FeSnPb in Ima2, orthorhombic (no spin) was studied in DFT (LDA) (remark: doubtful: it includes the strain energy of another functional's geometry), where its energy relative to the ferromagnetic start equals 1.76 meV per Fe atom.